Calculated properties

* cubic Laves phase TaCo2: r2SCAN volume of the unit cell 307.7 Å³, number of atoms in the cell 24
* C15H14BrN3O2S in P-1: r2SCAN+rVV10 volume of the unit cell (72 atoms) 745.2 Å³, volume per atom 10.35 Å³
* Ti4Ta4Fe15Si9 in F-43m: r2SCAN volume of the unit cell (128 atoms) 1548 Å³
* V8Rh in R-3: r2SCAN volume of the unit cell (hexagonal axes) 356.1 Å³, number of atoms in the cell 27, volume per atom 13.19 Å³
* AgSbSeS in R3m: r2SCAN+D4 volume of the unit cell (hexagonal axes, 12 atoms) 266.2 Å³, volume per atom 22.18 Å³
* LiGeP in R3m: PBEsol volume of the unit cell (hexagonal axes) 166.2 Å³, number of atoms in the cell 9, volume per atom 18.46 Å³
* boron carbide (B13C2): r2SCAN volume of the unit cell (hexagonal axes, Z = 3) 333.9 Å³
* Mn4Fe4C in I4/mmm: r2SCAN volume of the unit cell 204.3 Å³, number of formula units Z 2, volume per atom 11.35 Å³
* Ho3Pt2 in P4/mbm: r2SCAN volume of the unit cell 230.1 Å³, number of formula units Z 2
* bowieite (rhodium(III) sulfide): r2SCAN0 volume of the unit cell 308.8 Å³, number of formula units Z 4, volume per atom 15.44 Å³
* M-yttrium niobate: PBEsol volume of the unit cell (24 atoms) 290.0 Å³
* Nb4SSe6Te in Cm: r2SCAN+D3(BJ) volume of the unit cell 542.2 Å³, number of formula units Z 2